First-principles data

## NbWMo4 (Cmmm)
HISS results
unit-cell volume: 188.9 Å³
number of formula units Z: 2

## MgAl2O4 spinel (Fd-3m)
rVV10 results
volume of the unit cell: 548.2 Å³
number of atoms in the cell: 56

## Y4Zn3In (R-3m)
DFT (PBEsol) results
volume of the unit cell (hexagonal axes): 546.4 Å³
number of formula units Z: 3

## TiWAu (P-3m1)
HSE06 hybrid DFT results
unit cell volume: 97.32 Å³
number of atoms in the cell: 6

## SrSi2 (strontium disilicide) (No. 191)
r2SCAN meta-GGA results
conventional cell volume (3 atoms): 68.67 Å³

## VSi (Fm-3m)
PET-OMAD-S (machine-learned potential) results
unit cell volume: 112.6 Å³
number of formula units Z: 4

## Sb2F7 (No. 11)
r2SCAN+rVV10 results
volume of the conventional unit cell (36 atoms): 532.1 Å³
volume per atom: 14.78 Å³

## Cu4(SO4)Te (P213)
r2SCAN meta-GGA results
unit cell volume: 546.4 Å³
number of formula units Z: 4